Compound & Functional & Valence band offset ΔE$_{v}$ (positive if lower in the substrate) [eV] & Conduction band offset ΔE$_{c}$ (positive if lower in the substrate) [eV] \\
\hline
monoclinic InGa$_{3}$N$_{4}$(010) [wurtzite (11-20)]/cubic NaCl(100) heterojunction & r2SCAN+rVV10 with HSE06 band edges & 2.86 & -1.64 \\
vacancy-ordered double perovskite Cs$_{2}$ZrCl$_{6}$(111)/hexagonal InN(0001)A heterojunction & r2SCAN+rVV10 with HSE06 band edges & -3.07 & 1.17 \\
γ-Sr$_{2}$GeSe$_{4}$(100)/half-Heusler LiAlGe(110) heterojunction, lattice match 2 & r2SCAN+rVV10 with HSE06 band edges & -2.53 & -0.219 \\
half-Heusler ZrCoBi(100)/orthorhombic PbZrO$_{3}$(001) heterojunction & r2SCAN+rVV10 with HSE06 band edges & 1.97 & -0.267 \\
orthorhombic SrZrO$_{3}$(010)/cubic GeTe(100) heterojunction & r2SCAN+rVV10 with HSE06 band edges & -3.64 & 1.38 \\
cubic CdSe(111)A/hexagonal MoSe$_{2}$(0001) heterojunction & r2SCAN+rVV10 with HSE06 band edges & 0.05 & 0.04 \\
P63mc GaN(0001)B on Fm-3m Li2O(111), fit 2 & r2SCAN+rVV10 with HSE06 band edges & 0.400 & -3.07 \\
cubic GaP(100)/tetragonal K$_{2}$HgO$_{2}$(001) heterojunction & r2SCAN+rVV10 with HSE06 band edges & 2.52 & 1.45 \\